{"formula": "Sn3Te2S", "sg": "Immm", "xc": "r2SCAN+rVV10", "unit cell volume [Å³]": 349.7, "number of atoms in the cell": 12}
{"formula": "2H-molybdenum diselenide", "xc": "r2SCAN-L", "unit cell volume (6 atoms) [Å³]": 131.1, "volume per atom [Å³]": 21.85}
{"formula": "KHf3O2N2", "sg": "R-3m", "xc": "r2SCAN+rVV10", "unit cell volume (hexagonal axes, Z = 3) [Å³]": 302.6, "volume per atom [Å³]": 12.61}
{"formula": "PuKP₂S₇", "sg": "P2₁/c, No. 14", "xc": "DFT-r2SCAN", "unit cell volume [Å³]": 1096, "number of atoms in the cell": 44}
{"formula": "Sc3CoP2", "sg": "Pnma", "xc": "DFT-r2SCAN", "unit cell volume [Å³]": 401.8, "number of atoms in the cell": 24}
{"formula": "Ba₄P₂IBr", "sg": "P2/m, No. 10", "xc": "LC-ωPBE", "unit cell volume [Å³]": 311.3, "number of formula units Z": 1}
{"formula": "K4H2O", "sg": "R-3m", "xc": "DFT-HSE06", "unit cell volume (hexagonal axes) [Å³]": 519.3, "number of formula units Z": 3, "volume per atom [Å³]": 24.73}
{"formula": "H2FeO2", "sg": "P-3m1", "xc": "LDA+U", "unit cell volume [Å³]": 38.72, "number of atoms in the cell": 5}
{"formula": "Y₂Se₃ (yttrium(III) selenide)", "sg": "Fddd, No. 70", "xc": "DFT-PBEsol", "unit cell volume (80 atoms) [Å³]": 2233}
{"formula": "Mo₂VB₆", "sg": "R3̄m, No. 166", "xc": "DFT-PBE", "unit cell volume (hexagonal axes) [Å³]": 229.5, "number of formula units Z": 3, "volume per atom [Å³]": 8.501}
{"formula": "Cd3PbSe4", "sg": "Pm-3m", "xc": "DFT-r2SCAN", "unit cell volume (Z = 1) [Å³]": 197.1, "volume per atom [Å³]": 24.64}
{"formula": "CdBaO₂", "sg": "P3₁21, No. 152", "xc": "CAM-B3LYP", "unit cell volume [Å³]": 237.1, "number of atoms in the cell": 12}
{"formula": "Bi3Sb", "sg": "Pm", "xc": "DFT (LDA)", "unit cell volume (Z = 1) [Å³]": 132.8}
{"formula": "Cu₆CaAs₂", "sg": "P4/mmm, No. 123", "xc": "SevenNet-0 (machine-learned potential)", "unit cell volume [Å³]": 144.0, "number of atoms in the cell": 9}
{"formula": "Pb2SnS2Te", "sg": "P-3m1", "xc": "WC", "unit cell volume (6 atoms) [Å³]": 163.5}
{"formula": "Nb₂SeS₂", "sg": "P2₁/c, No. 14", "xc": "r2SCAN+rVV10", "unit cell volume (40 atoms) [Å³]": 746.8}